Calculated properties

Ga2AlP3 (space group I-4m2) by PBEsol -> volume of the unit cell 242.6 Å³, number of formula units Z 2
Mg5 S2 Se1 Te2 (space group #160) by r2SCAN -> unit cell volume (hexagonal axes) 826.3 Å³, number of atoms in the cell 30